{"compound": "tetragonal lithium lutetium fluoride", "space_group": "I41/amd", "method": "r²SCAN", "cell volume V (24 atoms) [Å³]": 302.4}
{"compound": "hexagonal BaReO3", "space_group": "P63/mmc", "method": "r²SCAN", "unit-cell volume [Å³]": 407.7, "number of atoms in the cell": 30}
{"compound": "rhombohedral calcium nitride hydride", "space_group": "R-3m", "method": "vdW-DF3-opt1", "cell volume V (hexagonal axes, 12 atoms) [Å³]": 186.0}
{"compound": "trigonal Mn2P2As3Cl3", "space_group": "P31m", "method": "rev-vdW-DF2", "unit cell volume (10 atoms) [Å³]": 210.9, "volume per atom [Å³]": 21.09}
{"compound": "Pb2FeTaO6", "space_group": "C2/m", "method": "r²SCAN+U", "cell volume V (Z = 4) [Å³]": 628.0}
{"compound": "cubic iridium monosilicide", "space_group": "P213", "method": "r²SCAN", "volume of the conventional unit cell (8 atoms) [Å³]": 106.5}
{"compound": "rhombohedral BaSr2Al3Si3H3", "space_group": "R3", "method": "PET-OMAD-S (machine-learned potential)", "cell volume V (hexagonal axes) [Å³]": 686.3, "number of formula units Z": 3}
{"compound": "Ca2CdO2I2", "space_group": "C2/m", "method": "PBEsol+D3(BJ)", "unit cell volume [Å³]": 306.1, "number of atoms in the cell": 14}
{"compound": "GaAlBN3", "space_group": "P3m1", "method": "r²SCAN", "conventional cell volume [Å³]": 55.62, "number of atoms in the cell": 6}
{"compound": "tetragonal FeMn4", "space_group": "I4/m", "method": "PET-OMat-S (machine-learned potential)", "conventional cell volume (Z = 2) [Å³]": 112.3}
{"compound": "C15 LaFe2", "space_group": "Fd-3m", "method": "mBEEF", "conventional cell volume (24 atoms) [Å³]": 416.9}
{"compound": "monoclinic In4Al4Se7S", "space_group": "Pm", "method": "r²SCAN+rVV10", "unit-cell volume [Å³]": 425.5, "number of formula units Z": 1}
{"compound": "monoclinic Fr2Li3I2Br3", "space_group": "C2/m", "method": "HSE", "unit-cell volume (Z = 2) [Å³]": 722.0}
{"compound": "Sn2SiSe3S", "space_group": "Cm", "method": "r²SCAN", "conventional cell volume [Å³]": 426.0, "number of atoms in the cell": 14}
{"compound": "trigonal Y3SeS2", "space_group": "P-3m1", "method": "r²SCAN", "volume of the unit cell (Z = 1) [Å³]": 132.1}
{"compound": "trigonal Al2AsSb", "space_group": "P3m1", "method": "GGA-PBE", "unit cell volume [Å³]": 106.9, "number of formula units Z": 1, "volume per atom [Å³]": 26.72}
{"compound": "tetragonal SiTeH2", "space_group": "P4/mmm", "method": "GGA-PBE", "unit cell volume [Å³]": 63.95, "number of formula units Z": 1}
{"compound": "orthorhombic Cd2MgSe3", "space_group": "Immm", "method": "r²SCAN", "volume of the unit cell (12 atoms) [Å³]": 267.1, "volume per atom [Å³]": 22.26}
{"compound": "Ba2Sr2P2O", "space_group": "I4/mmm", "method": "MACE-MPA-0 (machine-learned potential)", "conventional cell volume [Å³]": 402.4, "number of formula units Z": 2}
{"compound": "hexagonal barium disilicide", "space_group": "P6/mmm", "method": "PET-OMAD-S (machine-learned potential)", "unit-cell volume (Z = 1) [Å³]": 73.23}
{"compound": "Zr2CN", "space_group": "C2/m", "method": "PET-OMAD-S (machine-learned potential)", "unit cell volume [Å³]": 196.0, "number of formula units Z": 4}
{"compound": "rhombohedral SnSi4C3Ge2", "space_group": "R3m", "method": "SevenNet-0 (machine-learned potential)", "cell volume (hexagonal axes, 30 atoms) [Å³]": 462.7, "volume per atom [Å³]": 15.42}
{"compound": "orthorhombic PaSc2Co2", "space_group": "Immm", "method": "r²SCAN", "unit cell volume (10 atoms) [Å³]": 181.5, "volume per atom [Å³]": 18.15}
{"compound": "trigonal Ta5W", "space_group": "P-3m1", "method": "EAM (force field)", "volume of the unit cell (6 atoms) [Å³]": 105.5, "volume per atom [Å³]": 17.58}
{"compound": "monoclinic Ti2AgAl3", "space_group": "P2/m", "method": "r²SCAN", "cell volume V (6 atoms) [Å³]": 96.23}
{"compound": "tetragonal ZrTi2CuGa2", "space_group": "I4/mmm", "method": "BEEF-vdW", "conventional cell volume [Å³]": 394.1, "number of formula units Z": 4, "volume per atom [Å³]": 16.42}
{"compound": "orthorhombic Rh2TaSbO8", "space_group": "Cmm2", "method": "r²SCAN", "volume of the unit cell [Å³]": 268.6, "number of formula units Z": 2, "volume per atom [Å³]": 11.19}
{"compound": "tetragonal WCu", "space_group": "P4/mmm", "method": "GGA-PBE", "unit-cell volume [Å³]": 28.05, "number of atoms in the cell": 2}
{"compound": "rock-salt lead polonide", "method": "r²SCAN+rVV10", "cell volume V [Å³]": 290.0, "number of atoms in the cell": 8}
{"compound": "ZrTe2", "space_group": "C2/m", "method": "HSE", "cell volume [Å³]": 316.8, "number of atoms in the cell": 12}
{"compound": "rhombohedral sodium yttrium sulfide", "space_group": "R-3m", "method": "GGA-PBEsol", "unit cell volume (hexagonal axes) [Å³]": 264.7, "number of atoms in the cell": 12}
{"compound": "orthorhombic osmium ditelluride", "space_group": "Pnnm", "method": "r²SCAN+rVV10", "cell volume V (Z = 2) [Å³]": 137.9}